With r²SCAN with HSE06 band edges, we obtain for La vacancy in weberite-type La3TaO7 (Cmcm) (site 4a at 0 0 0, in the growth that favours it most) (remark: By its imaginary polar vibration the perfect crystal would distort at 0 K, and these numbers are for the undistorted form) a defect formation energy at mid-gap of 0.58 eV.

With HSE06+D3, we obtain for ZnN2O2F4 (C2/m) a formation energy from the elements of -1.06 eV/atom.